Q: What does SevenNet-0 (machine-learned potential) give for Y4N3F3 (P2/m)?
A: The conventional cell volume (Z = 1) is 150.2 Å³.

Task: estimate the DFT (PBE) result for ZrTiN (Pmn2$_1$).
Answer: volume of the conventional unit cell 85.94 Å³, number of atoms in the cell 6 and volume per atom 14.32 Å³

Task: estimate the PET-OMAD-S (machine-learned potential) result for Ti$_3$TaC$_3$ (Cmcm).
Answer: volume of the conventional unit cell 319.4 Å³ and number of atoms in the cell 28

Q: What does DFT-LDA give for La$_2$NiN$_2$ (I4/mmm)?
A: The volume of the conventional unit cell (Z = 2) is 163.3 Å³.

Task: estimate the DFT (PBEsol) result for Mo$_2$Ag$_2$Cu (I4mm).
Answer: cell volume 149.6 Å³, number of atoms in the cell 10 and volume per atom 14.96 Å³

Task: estimate the DFT (PBEsol) result for Nb6C5N (P-31m).
Answer: volume of the conventional unit cell 130.4 Å³, number of formula units Z 1 and volume per atom 10.87 Å³

Task: estimate the r2SCAN meta-GGA result for magnesium orthoborate (R-3c).
Answer: volume of the unit cell (hexagonal axes) 608.5 Å³ and number of atoms in the cell 66

Q: What does r2SCAN meta-GGA give for Fe$_5$PdPt$_6$ (Immm)?
A: The volume of the unit cell is 339.6 Å³ and the number of atoms in the cell is 24.

Task: estimate the MS-PBEl result for BaSr2CaTe4 (P2/m).
Answer: unit cell volume 313.2 Å³ and number of formula units Z 1

Q: What does DFT (PBEsol) give for LiTiRhPb (F-43m)?
A: The unit-cell volume (16 atoms) is 252.8 Å³.

Q: What does DFT (PBE) give for Sc3BTe (Pm-3m)?
A: The unit-cell volume (Z = 1) is 100.7 Å³.

Task: estimate the DFT (PBEsol) result for Rb$_2$NaRhI$_2$Br$_4$ (C2/m).
Answer: cell volume (Z = 2) 681.3 Å³